First-principles data

1. (114)-oriented WRu2 surface in I41/amd, No. 141: r2SCAN meta-GGA E_vac − EF 4.8 eV
2. Na2UW2O10 in P-1, No. 2, n-type carriers: HSE06 + spin-orbit coupling (remark: The electrons are so heavy that they may hop rather than move in bands, which the calculation assumes) thermopower at 900 K for a doping level of 1e+18 cm⁻³ -809 μV/K, thermopower at 900 K for a doping level of 1e+19 cm⁻³ -611 μV/K, thermopower at 900 K for a doping level of 1e+20 cm⁻³ -412 μV/K, thermopower at 900 K for a doping level of 1e+21 cm⁻³ -209 μV/K
3. (11-20)-oriented ordered Ba0.8Ca0.2Te surface in R-3m, No. 166, 7.2 Å thick film: HSE06 hybrid DFT average nearest-neighbor distance ⟨dNN⟩ 3.356 Å, vertical distance between the film's topmost and bottommost nuclei 5.009 Å, closest atom–atom distance 3.120 Å
4. Al3BC3 in P63cm, No. 185, Si-for-Al substitution (SiAl), Wyckoff site 2a, (x, y, z) = (0, 0, 0), atomic chemical potentials minimizing the defect formation energy: r²SCAN with HSE06 band edges formation energy with the Fermi level at midgap 0.64 eV
5. Cu2CdGeS2Te2 in Fmm2, No. 42: r2SCAN meta-GGA lowest zone-centre optic mode frequency (negative when imaginary) 46.01 cm⁻¹
6. Co3O5F in Pmn21, No. 31: r²SCAN+U elastic shear modulus 109 GPa, Young modulus 274 GPa, transverse contraction ratio 0.26, volumetric mass density 5.81 g/cm^3, bulk modulus of elasticity 186 GPa, elastic anisotropy (universal index) 1.3
7. NiSnF4 in P-1, No. 2: r²SCAN+U pressure derivative of the band gap -75.9 meV/GPa, theoretical slope of Eg versus the natural logarithm of volume 2.74 eV, theoretical dE_g^dir/d ln V 3.39 eV, volume scaling exponent of the magnetic moment 0.01, bulk modulus of elasticity 36.1 GPa
8. Cm2PN4 in Pnma: r2SCAN meta-GGA cell volume per atom 13 Å³ per atom
9. 1T-ZrTe2, under uniaxial strain of +1.5% in the [1-100] direction: rVV10 lowest zone-centre optic mode frequency (negative when imaginary) 96.54 cm⁻¹
10. Na3LaMn3O3(AsO4)3 in P63/m, No. 176: r²SCAN+U electron effective mass for density of states calculations 4.2 m₀, effective density of states in the conduction band at 300 K 2.2e+20 cm⁻³, E(next same-spin CB) − E(lowest CB) 0.00 eV, ΔE from CBM to opposite-spin CBM 1.41 eV, hole effective mass mp* 5.0 m₀, hole density-of-states effective mass 4.2 m₀
11. (112)-oriented BaLa2ZnO5 surface in I4/mcm, No. 140, terminated by a half layer of Zn2O2, with O beneath, from the bulk band edges: HSE06 hybrid DFT surface IP 5.5 eV
12. C34H30O8 in P-1: r²SCAN+rVV10 CBM effective mass 0.93 m₀
13. Y2PtAg in Fm-3m, No. 225: WC cell volume per atom 22 Å³ per atom
14. AgBSe2 in C2/m, No. 12: TM (remark: doubtful: it includes the strain energy of another functional's geometry) formation energy from the elements 0.0 eV/atom
15. Zr2SbAsTe2 in Pmmn: r2SCAN meta-GGA volumetric mass density 7.20 g/cm^3, energy relative to competing phases 38 meV atom⁻¹, energy of cohesion 4.51 eV/atom, DOS at EF 0.15 per eV per atom
16. C4H10Se in P1, No. 1, (010) in-plane biaxial strain of +0.5%: rVV10 cell volume per atom 9 Å³ per atom